{"formula": "Br6CsCuY", "sg": "P1", "xc": "r2SCAN+rVV10", "effective electron mass at 14° to the [110] direction [m₀]": 3.7, "effective electron mass at 18° to the [1−11] direction [m₀]": 5.9, "me* at 18° from the ab-plane normal [m₀]": 46}